Calculated properties

compound & symmetry & functional & remark & result \\
\hline
Nb$_7$S$_9$ & R3 & r2SCAN+rVV10 & the magnetic order is undecided & magnetic moment 0.00 μB/formula unit \\
MgPd$_2$Sn & Fm$\bar{3}$m & DFT (r2SCAN) & - & net magnetic moment 0.00 μB/formula unit \\
cesium silver bismuth bromide & P4/mmm & HSEsol & - & magnetic moment per formula unit 0.00 μB \\
CoRb$_2$S$_4$V & Fddd & r2SCAN+rVV10 & the magnetic order is undecided & magnetic moment per formula unit 0.00 μB \\
cobalt oxyfluoride & Pmmn & r2SCAN+U+rVV10 & - & magnetic moment 0.00 μB per formula unit \\
TlAg4CuSe3 & P2 & DFT (r2SCAN) & - & net magnetisation 0.00 μB per formula unit \\
K$_4$MgO$_3$ & P2$_1$ & r2SCAN+rVV10 & - & total magnetic moment 0.00 μB per formula unit \\
Pd$_2$S$_3$ & Pmmn & rev-vdW-DF2 & - & magnetic moment 0.00 μB per formula unit \\
Co$_2$Fe$_2$GeSi & Pmn2$_1$ & DFT (r2SCAN) & another spin order may be lower & total magnetic moment 7.24 μB per formula unit \\
Cu$_2$Hf$_3$Ir & P$\bar{3}$m1 & DFT (r2SCAN) & - & total magnetic moment per formula unit 0.00 μB \\
FePd$_5$ & P4/mmm & AM05 & another spin order may be lower & total spin moment per formula unit 4.24 μB \\
palladium(II) chloride & Im$\bar{3}$m & DFT (PBE) & - & total spin moment 0.00 μB per formula unit \\
Mn$_5$Pt & Cmmm & DFT-LDA & - & magnetic moment 0.00 μB per formula unit \\
AgLa & Pnma & DFT (r2SCAN) & - & net magnetisation per formula unit 0.00 μ_B \\
IrMo$_2$O$_8$Sc & C2/m & r2SCAN+U & - & net moment per formula unit 0.00 μB \\
Hf$_2$N$_4$Zr & Pnma & r2SCAN+rVV10 & - & magnetic moment per formula unit 0.00 μB \\
Cr2O3S3 & Cmm2 & PBE+D3(BJ) & another spin order may be lower & net magnetisation 3.99 μB per formula unit \\
Cs2CrF4 & Cmce & r2SCAN+U & the magnetic order is undecided & magnetic moment 4.00 μB per formula unit \\
Dy2AuCd2Ge3 & P63/mmc & DFT (r2SCAN) & 4f moments left out & total spin moment 0.00 μB per formula unit \\
CuPb$_4$Rb$_3$ & Pmmn & r2SCAN+rVV10 & - & magnetic moment per formula unit 0.00 μB \\
Cd$_2$(OH)$_4$·3H$_2$O & C2 & r2SCAN+D3 & - & net magnetisation per formula unit 0.00 μ_B \\
Cl$_6$K$_2$Pu & P$\bar{3}$m1 & HLE17 & another spin order may be lower & total magnetic moment 4.00 μB per formula unit \\
Nb$_5$Si$_4$ & P4$_1$2$_1$2 & DFT (r2SCAN) & - & net magnetic moment 0.00 μB/formula unit \\
yttrium niobate & I4$_1$/amd & hybrid DFT (HSE06) & - & net magnetic moment 0.00 μB per formula unit \\